{"formula": "Fr2PoBr2Cl4", "sg": "I4/mmm, tetragonal", "xc": "r²SCAN+rVV10", "mean Bader charge (Fr) [e]": 0.88, "mean Bader charge (Po) [e]": 1.87, "mean Bader charge (Br) [e]": -0.55, "mean Bader charge (Cl) [e]": -0.63}